Computed values

IrMg2O4 (space group Pbam, No. 55); r2SCAN; cell volume V (14 atoms): 147.8 Å³
Fe2SSe (space group P4mm); rev-vdW-DF2; cell volume V: 68.00 Å³; number of formula units Z: 1
Co3Fe3Pt2 (space group P-4m2, No. 115); PET-OMat-S (machine-learned potential); cell volume V (Z = 1): 100.5 Å³
Mg4TeSeCl4 (space group C2/m); r2SCAN+D3(BJ); cell volume V: 452.3 Å³; number of formula units Z: 2
Li4Si2H (space group Cmmm); r2SCAN; cell volume V (14 atoms): 181.4 Å³
C40 Si2Ti; PBEsol; cell volume V (9 atoms): 124.4 Å³
Ti8NiZn3 (space group P4/mmm); PBEsol; cell volume V (Z = 1): 183.5 Å³
CoCuSn2 (space group P-3m1, No. 164); PET-MAD-S 1.6 (machine-learned potential); cell volume V: 70.51 Å³; number of formula units Z: 1; volume per atom: 17.63 Å³
BiFe (space group Cmcm, No. 63); PBE (remark: not the ground state); cell volume V: 165.1 Å³; number of formula units Z: 4
Li3Mn3Ni2O8 (space group R-3, No. 148); r2SCAN+rVV10; cell volume V (hexagonal axes): 427.7 Å³; number of formula units Z: 3
Ti5WCu2 (space group I4/mmm); r2SCAN+SOC; cell volume V: 245.6 Å³; number of atoms in the cell: 16; volume per atom: 15.35 Å³
Ga2Mn3Zn2 (space group C2/m, No. 12); PET-OMat-S (machine-learned potential); cell volume V: 195.1 Å³; number of formula units Z: 2; volume per atom: 13.94 Å³